First-principles data

We ran r2SCAN on AgCu₇ (space group P4/mmm) and found that its principal EFG component Vzz at the Ag site is 1.54 ×10²¹ V/m² and its EFG asymmetry parameter η at the Ag site is 0.00.
We ran r2SCAN on GaAuS₂ (space group R3̄m) and found that its principal EFG component Vzz at the Ga site is 0.58 ×10²¹ V/m², its EFG asymmetry parameter η at the Ga site is 0.00, its Ga quadrupolar coupling constant CQ (absolute value) is 2.40 MHz, its Ga NQR frequency ν_NQR (highest line) is 1.20 MHz, its principal EFG component Vzz at the S site is 4.58 ×10²¹ V/m² and its EFG asymmetry parameter η at the S site is 0.00.
We ran r2SCAN on Hf4CoCu (space group P4/mmm) and found that its principal EFG component Vzz at the Co site is -1.78 ×10²¹ V/m², its EFG asymmetry parameter η at the Co site is 0.00, its Co quadrupolar coupling constant CQ (absolute value) is 18.1 MHz, its Co NQR frequency ν_NQR (highest line) is 3.87 MHz, its principal EFG component Vzz at the Cu site is -3.82 ×10²¹ V/m² and its EFG asymmetry parameter η at the Cu site is 0.00.
We ran r2SCAN on Rb2Cd2PoO6 (space group C2/m) and found that its principal EFG component Vzz at the Rb site is -9.65 ×10²¹ V/m², its EFG asymmetry parameter η at the Rb site is 0.37, its Rb quadrupolar coupling constant CQ (absolute value) is 31.1 MHz, its Rb NQR frequency ν_NQR (highest line) is 15.9 MHz, its principal EFG component Vzz at the Cd site is 8.08 ×10²¹ V/m² and its EFG asymmetry parameter η at the Cd site is 0.21.
We ran r2SCAN on Sr2Pd3ZnAs4 (space group P-4m2) and found that its principal EFG component Vzz at the Sr site is 1.36 ×10²¹ V/m², its EFG asymmetry parameter η at the Sr site is 0.97, its Sr quadrupolar coupling constant CQ (absolute value) is 10.1 MHz, its Sr NQR frequency ν_NQR (highest line) is 1.54 MHz, its principal EFG component Vzz at the Zn site is -0.06 ×10²¹ V/m² and its EFG asymmetry parameter η at the Zn site is 0.00.
We ran r2SCAN+U on MoRb₃F₆ (space group P2₁/c) and found that its principal EFG component Vzz at the Mo site is 0.55 ×10²¹ V/m², its EFG asymmetry parameter η at the Mo site is 0.34, its Mo quadrupolar coupling constant CQ (absolute value) is 0.291 MHz and its Mo NQR frequency ν_NQR (highest line) is 0.085 MHz.
When WSrLiF₈ (space group I4̄) is calculated with r2SCAN+U, the principal EFG component Vzz at the Li site is 0.23 ×10²¹ V/m², the EFG asymmetry parameter η at the Li site is 0.00, the Li quadrupolar coupling constant CQ (absolute value) is 0.226 MHz, the Li NQR frequency ν_NQR (highest line) is 0.113 MHz, the principal EFG component Vzz at the Sr site is -6.28 ×10²¹ V/m² and the EFG asymmetry parameter η at the Sr site is 0.00.
We ran r2SCAN on Ir₂Ni₅Mo₂ (space group P1̄) and found that its principal EFG component Vzz at the Mo site is 3.23 ×10²¹ V/m², its EFG asymmetry parameter η at the Mo site is 0.98, its Mo quadrupolar coupling constant CQ (absolute value) is 1.72 MHz and its Mo NQR frequency ν_NQR (highest line) is 0.456 MHz.
We ran r2SCAN on Co2VIn (space group P4/mmm) and found that its principal EFG component Vzz at the Co site is -3.44 ×10²¹ V/m², its EFG asymmetry parameter η at the Co site is 0.00, its Co quadrupolar coupling constant CQ (absolute value) is 35.0 MHz, its Co NQR frequency ν_NQR (highest line) is 7.49 MHz, its principal EFG component Vzz at the V site is 2.80 ×10²¹ V/m² and its EFG asymmetry parameter η at the V site is 0.00.
We ran r2SCAN+rVV10 on Bi₄PtNi (space group P2₁/c) and found that its principal EFG component Vzz at the Ni site is -2.20 ×10²¹ V/m², its EFG asymmetry parameter η at the Ni site is 0.17, its Ni quadrupolar coupling constant CQ (absolute value) is 8.61 MHz and its Ni NQR frequency ν_NQR (highest line) is 4.32 MHz.
When Al₃RbCs₂F₁₂ (space group R3̄m) is calculated with r2SCAN, the principal EFG component Vzz at the Cs site is -6.41 ×10²¹ V/m², the EFG asymmetry parameter η at the Cs site is 0.00, the Cs quadrupolar coupling constant CQ (absolute value) is 0.532 MHz, the Cs NQR frequency ν_NQR (highest line) is 0.114 MHz, the principal EFG component Vzz at the Rb site is 1.12 ×10²¹ V/m² and the EFG asymmetry parameter η at the Rb site is 0.00.
We ran r2SCAN+rVV10 on UCsH₂Br₈ (space group P1̄) and found that its principal EFG component Vzz at the Cs site is 1.48 ×10²¹ V/m², its EFG asymmetry parameter η at the Cs site is 0.89, its Cs quadrupolar coupling constant CQ (absolute value) is 0.123 MHz, its Cs NQR frequency ν_NQR (highest line) is 0.024 MHz, its principal EFG component Vzz at the H site is 1.79 ×10²¹ V/m² and its EFG asymmetry parameter η at the H site is 0.01.
We ran r2SCAN on PtMnPbO₆ (space group P3̄1c) and found that its principal EFG component Vzz at the Pb site is -4.96 ×10²¹ V/m², its EFG asymmetry parameter η at the Pb site is 0.04, its principal EFG component Vzz at the Mn site is 0.33 ×10²¹ V/m², its EFG asymmetry parameter η at the Mn site is 0.11, its Mn quadrupolar coupling constant CQ (absolute value) is 2.66 MHz and its Mn NQR frequency ν_NQR (highest line) is 0.795 MHz.
When CeAgNSe (space group P4/nmm) is calculated with r2SCAN, the principal EFG component Vzz at the Ag site is -1.62 ×10²¹ V/m², the EFG asymmetry parameter η at the Ag site is 0.00, the principal EFG component Vzz at the Ce site is 15.9 ×10²¹ V/m², the EFG asymmetry parameter η at the Ce site is 0.00, the principal EFG component Vzz at the N site is 0.45 ×10²¹ V/m² and the EFG asymmetry parameter η at the N site is 0.00.
When Ga₂Sr₃Sb₄ (space group C2/c) is calculated with r2SCAN+rVV10, the principal EFG component Vzz at the Ga site is 2.13 ×10²¹ V/m², the EFG asymmetry parameter η at the Ga site is 0.74, the Ga quadrupolar coupling constant CQ (absolute value) is 8.81 MHz and the Ga NQR frequency ν_NQR (highest line) is 4.79 MHz.
When AlMn₅ (space group Cmmm) is calculated with r2SCAN, the principal EFG component Vzz at the Al site is -0.27 ×10²¹ V/m², the EFG asymmetry parameter η at the Al site is 0.05, the Al quadrupolar coupling constant CQ (absolute value) is 0.951 MHz and the Al NQR frequency ν_NQR (highest line) is 0.285 MHz.
We ran r2SCAN on Zr₅Sc (space group P6̄2m) and found that its principal EFG component Vzz at the Sc site is 2.17 ×10²¹ V/m², its EFG asymmetry parameter η at the Sc site is 0.00, its Sc quadrupolar coupling constant CQ (absolute value) is 11.5 MHz and its Sc NQR frequency ν_NQR (highest line) is 2.47 MHz.
We ran r2SCAN on SnZnRbCs (space group P2₁/m) and found that its principal EFG component Vzz at the Sn site is -1.90 ×10²¹ V/m² and its EFG asymmetry parameter η at the Sn site is 0.88.
When K₂U₃O₂₀I₄ (space group P1̄) is calculated with r2SCAN, the principal EFG component Vzz at the K site is 0.73 ×10²¹ V/m², the EFG asymmetry parameter η at the K site is 0.62, the K quadrupolar coupling constant CQ (absolute value) is 1.07 MHz and the K NQR frequency ν_NQR (highest line) is 0.565 MHz.
We ran r2SCAN on Mg₂Sr₂GeSi (space group P6̄m2) and found that its principal EFG component Vzz at the Sr site is -0.59 ×10²¹ V/m², its EFG asymmetry parameter η at the Sr site is 0.00, its Sr quadrupolar coupling constant CQ (absolute value) is 4.33 MHz, its Sr NQR frequency ν_NQR (highest line) is 0.722 MHz, its principal EFG component Vzz at the Ge site is 2.45 ×10²¹ V/m² and its EFG asymmetry parameter η at the Ge site is 0.00.
We ran r2SCAN on ZnSrS₂ (space group Pnma) and found that its principal EFG component Vzz at the Sr site is -3.73 ×10²¹ V/m², its EFG asymmetry parameter η at the Sr site is 0.92, its Sr quadrupolar coupling constant CQ (absolute value) is 27.5 MHz, its Sr NQR frequency ν_NQR (highest line) is 4.26 MHz, its principal EFG component Vzz at the Zn site is -6.01 ×10²¹ V/m² and its EFG asymmetry parameter η at the Zn site is 0.04.
When Pt₂PdFe (space group R3m) is calculated with r2SCAN, the principal EFG component Vzz at the Fe site is -3.22 ×10²¹ V/m², the EFG asymmetry parameter η at the Fe site is 0.00, the principal EFG component Vzz at the Pd site is -2.74 ×10²¹ V/m², the EFG asymmetry parameter η at the Pd site is 0.00, the Pd quadrupolar coupling constant CQ (absolute value) is 43.7 MHz and the Pd NQR frequency ν_NQR (highest line) is 13.1 MHz.
We ran r2SCAN on CaRu(BO3)2 (space group R-3) and found that its principal EFG component Vzz at the Ca site is -2.49 ×10²¹ V/m², its EFG asymmetry parameter η at the Ca site is 0.02, its Ca quadrupolar coupling constant CQ (absolute value) is 2.46 MHz, its Ca NQR frequency ν_NQR (highest line) is 0.526 MHz, its principal EFG component Vzz at the Ru site is 22.1 ×10²¹ V/m² and its EFG asymmetry parameter η at the Ru site is 0.16.
We ran r2SCAN+rVV10 on C₁₀H₁₂IN₃ (space group P1̄) and found that its principal EFG component Vzz at the I site is -1.91 ×10²¹ V/m², its EFG asymmetry parameter η at the I site is 0.78, its I quadrupolar coupling constant CQ (absolute value) is 31.8 MHz and its I NQR frequency ν_NQR (highest line) is 8.70 MHz.
When BeMgO₂ (space group Pna2₁) is calculated with r2SCAN, the principal EFG component Vzz at the Mg site is 0.95 ×10²¹ V/m², the EFG asymmetry parameter η at the Mg site is 0.31, the Mg quadrupolar coupling constant CQ (absolute value) is 4.59 MHz, the Mg NQR frequency ν_NQR (highest line) is 1.35 MHz, the principal EFG component Vzz at the Be site is -0.092 ×10²¹ V/m² and the EFG asymmetry parameter η at the Be site is 0.53.
When VMgBr₄ (space group P2/m) is calculated with r2SCAN+U+rVV10, the principal EFG component Vzz at the Mg site is 0.099 ×10²¹ V/m², the EFG asymmetry parameter η at the Mg site is 0.33, the Mg quadrupolar coupling constant CQ (absolute value) is 0.477 MHz, the Mg NQR frequency ν_NQR (highest line) is 0.140 MHz, the principal EFG component Vzz at the V site is -0.119 ×10²¹ V/m² and the EFG asymmetry parameter η at the V site is 0.84.
When Pd₅Sc₆Ge (space group Immm) is calculated with r2SCAN, the principal EFG component Vzz at the Ge site is 1.68 ×10²¹ V/m², the EFG asymmetry parameter η at the Ge site is 0.73, the Ge quadrupolar coupling constant CQ (absolute value) is 7.97 MHz and the Ge NQR frequency ν_NQR (highest line) is 1.27 MHz.
We ran r2SCAN on Sn₄Sr₃Ba₂ (space group P2₁/c) and found that its principal EFG component Vzz at the Ba site is 7.51 ×10²¹ V/m², its EFG asymmetry parameter η at the Ba site is 0.61, its Ba quadrupolar coupling constant CQ (absolute value) is 42.8 MHz and its Ba NQR frequency ν_NQR (highest line) is 22.7 MHz.
We ran r2SCAN on Na2Zn3SnAs4 (space group Cm) and found that its principal EFG component Vzz at the Sn site is -4.20 ×10²¹ V/m² and its EFG asymmetry parameter η at the Sn site is 0.04.
We ran r2SCAN on Fe₂Hf₂Si₂C (space group C2/m) and found that its principal EFG component Vzz at the Hf site is -1.94 ×10²¹ V/m², its EFG asymmetry parameter η at the Hf site is 0.43, its Hf quadrupolar coupling constant CQ (absolute value) is 158 MHz, its Hf NQR frequency ν_NQR (highest line) is 33.1 MHz, its principal EFG component Vzz at the Fe site is -1.97 ×10²¹ V/m² and its EFG asymmetry parameter η at the Fe site is 0.93.
When AlCa₂Ge (space group Amm2) is calculated with r2SCAN, the principal EFG component Vzz at the Al site is -1.12 ×10²¹ V/m², the EFG asymmetry parameter η at the Al site is 0.33, the Al quadrupolar coupling constant CQ (absolute value) is 3.96 MHz, the Al NQR frequency ν_NQR (highest line) is 1.16 MHz, the principal EFG component Vzz at the Ge site is -1.32 ×10²¹ V/m² and the EFG asymmetry parameter η at the Ge site is 0.83.
We ran r2SCAN on CuMnSb₂ (space group P3̄m1) and found that its principal EFG component Vzz at the Mn site is -0.90 ×10²¹ V/m², its EFG asymmetry parameter η at the Mn site is 0.00, its Mn quadrupolar coupling constant CQ (absolute value) is 7.21 MHz, its Mn NQR frequency ν_NQR (highest line) is 2.16 MHz, its principal EFG component Vzz at the Cu site is -1.74 ×10²¹ V/m² and its EFG asymmetry parameter η at the Cu site is 0.00.